Simulation summary

When ferruccite (NaBF4) (Cmcm) is calculated with optB86b-vdW, the unit cell volume is 286.3 Å³, the number of atoms in the cell is 24 and the volume per atom is 11.93 Å³. When YSCl (Pmmn) is calculated with rev-vdW-DF2, the unit cell volume is 158.3 Å³, the number of atoms in the cell is 6 and the volume per atom is 26.38 Å³.